Task: estimate the HSE06+D3 result for BrMgO [C2/m].
Answer: lowest zone-center optical phonon frequency (negative if imaginary) -190.0 cm^-1

Task: estimate the DFT (PBEsol) result for tetragonal lead(II) titanate.
Answer: lowest zone-center optical phonon frequency (negative if imaginary) 93.50 cm^-1, average high-frequency dielectric constant 6.990, zero-frequency electronic refractive index (directional average) 2.644 and optical birefringence (extraordinary minus ordinary) -0.106
In the lab, it shows an electronic permittivity of 7 (300 K) and a refractive index of 2.668 (ceramic, at 633 nm).

Task: estimate the SevenNet-l3i5 (machine-learned potential) result for AgIn3P2Te2 [P-4m2].
Answer: lowest zone-center optical phonon frequency (negative if imaginary) 28.71 cm^-1

Task: estimate the r2SCAN meta-GGA result for Sn5S4Te [R-3m].
Answer: lowest zone-center optical phonon frequency (negative if imaginary) -82.30 cm^-1

Task: estimate the DFT (PBEsol) result for BaMg4SiSn2 [P4/mmm] (same cell size and shape as BaMg4Ge2Si).
Answer: lowest zone-center optical phonon frequency (negative if imaginary) 53.17 cm^-1

Task: estimate the MACE-MPA-0 (machine-learned potential) result for AlBGa2Sb4 [P3m1] ((0001) biaxial strain, ε = +1%).
Answer: lowest zone-center optical phonon frequency (negative if imaginary) 39.30 cm^-1

Q: What does DFT (PBEsol) give for AuIRb2 [Fm-3m]?
A: The lowest zone-center optical phonon frequency (negative if imaginary) is 40.37 cm^-1, the average high-frequency dielectric constant is 4.197, the zero-frequency electronic refractive index (directional average) is 2.049 and the optical birefringence (extraordinary minus ordinary) is 0.000.

Q: What does GFN1-xTB (tight binding) give for Al5AsGaP5 [Cm]?
A: The lowest zone-center optical phonon frequency (negative if imaginary) is 69.34 cm^-1.

Q: What does DFT (PBEsol) give for PdRu7 [Im-3m] (same cell size and shape as Fe7Pd)?
A: The lowest zone-center optical phonon frequency (negative if imaginary) is -307.1 cm^-1.

Task: estimate the DFT (PBEsol) result for B2Al4AsSb5 [P3m1] (+6.75% shear strain between [0001] and [1-100]).
Answer: lowest zone-center optical phonon frequency (negative if imaginary) 28.53 cm^-1

Task: estimate the PET-OMAD-S (machine-learned potential) result for Al2BiSbTe4 [P2/m] (same cell size and shape as Al2BiAsTe4).
Answer: lowest zone-center optical phonon frequency (negative if imaginary) 30.97 cm^-1

Task: estimate the DFT (PBEsol) result for Cu4Ti3 [I4/mmm] (uniaxially strained by +0.5% along [001]).
Answer: lowest zone-center optical phonon frequency (negative if imaginary) 115.9 cm^-1

Task: estimate the PET-OMAD-S+D3(BJ) (machine-learned potential) result for Ir2SnPb3 [Pn-3m] (+3% shear strain between [001] and [110]).
Answer: lowest zone-center optical phonon frequency (negative if imaginary) 47.68 cm^-1

Task: estimate the HSE06 hybrid DFT result for F6YZr [Fm-3m] (uniaxially strained by +1.5% along [110]).
Answer: lowest zone-center optical phonon frequency (negative if imaginary) 32.03 cm^-1

Task: estimate the PET-OMAD-S (machine-learned potential) result for AgCu [R-3m].
Answer: lowest zone-center optical phonon frequency (negative if imaginary) 104.6 cm^-1

Q: What does HSE06 hybrid DFT give for InAl4As2Sb3 [Cm] (+2% uniaxial strain along [010], other dimensions held)?
A: The lowest zone-center optical phonon frequency (negative if imaginary) is 48.32 cm^-1.